Q: What does r2SCAN+U give for SrCu(PO4)F (P212121)?
A: The mass per unit volume is 4.58 g/cm³ and the energy relative to the most stable decomposition products is 3 meV per atom.

Task: estimate the r2SCAN+rVV10 result for hafnium phosphide (HfP) (P-6m2, No. 187).
Answer: mass per unit volume 9.55 g/cm³, energy relative to the most stable decomposition products 198 meV per atom, crystal binding energy relative to isolated atoms 6.37 eV/atom and DOS at EF 0.28 per eV per atom
As measured, HfP (P63/mmc) has a density of 9.78 g/cm³ (X-ray).

Task: estimate the DFT (r2SCAN) result for Ti4Mn4AlH2 (Cmcm, No. 63).
Answer: mass per unit volume 5.28 g/cm³, crystal binding energy relative to isolated atoms 3.91 eV/atom and DOS at EF 0.63 per eV per atom

Q: What does DFT (r2SCAN) give for Si2TeSe (R-3m)?
A: The mass per unit volume is 4.92 g/cm³, the energy relative to the most stable decomposition products is 484 meV per atom, the crystal binding energy relative to isolated atoms is 3.30 eV/atom and the DOS at EF is 0.08 per eV per atom.

Q: What does DFT (r2SCAN) give for CrB-type vanadium monoboride (Cmcm, No. 63)?
A: The mass per unit volume is 5.72 g/cm³, the energy relative to the most stable decomposition products is -56 meV per atom, the crystal binding energy relative to isolated atoms is 6.35 eV/atom and the DOS at EF is 0.28 per eV per atom.
In the lab, it shows a density of 5.44 g/cm³ (CrB type, pycnometry).

Task: estimate the r2SCAN+U result for ordered Sr0.75Ca0.25FeO3 (Amm2, No. 38).
Answer: mass per unit volume 5.30 g/cm³

Task: estimate the r2SCAN+rVV10 result for Ga6W11Te5Se6S17 (P3).
Answer: mass per unit volume 7.04 g/cm³, energy relative to the most stable decomposition products 59 meV per atom and crystal binding energy relative to isolated atoms 4.92 eV/atom

Q: What does r2SCAN+rVV10 give for Mo2OsAs7 (I4/mmm, No. 139)?
A: The mass per unit volume is 8.86 g/cm³, the energy relative to the most stable decomposition products is 50 meV per atom and the crystal binding energy relative to isolated atoms is 4.42 eV/atom.

Q: What does DFT (r2SCAN) give for YTaNi2Sn2 (R3m, No. 160)?
A: The mass per unit volume is 8.899 g/cm³, the average nearest-neighbor distance is 2.548 Å, the lattice parameter a is 4.316 Å, the c-axis lattice parameter is 21.68 Å and the average Ta-site bond length (4 nearest neighbors) is 2.579 Å.

Task: estimate the DFT (r2SCAN) result for In5S5Cl (P2_1/m, No. 11).
Answer: mass per unit volume 4.76 g/cm³, energy relative to the most stable decomposition products 7 meV per atom and crystal binding energy relative to isolated atoms 3.35 eV/atom

Q: What does DFT (r2SCAN) give for amorphous W36Si14N50 (remark: a learned potential made the glass)?
A: The dens. is 10.2 g/cm³.

Q: What does r2SCAN+rVV10 give for amorphous (ZnO)0.32(In2O3)0.143(SnO2)0.286(HfO2)0.251 (remark: a learned potential made the glass)?
A: The mass density ρm is 7.220 g/cm³, the Young's modulus (Y) is 115.866 GPa, the average cation coordination number is 5.544, the mean bond length is 2.091 Å and the E_form is -2.214 eV/atom.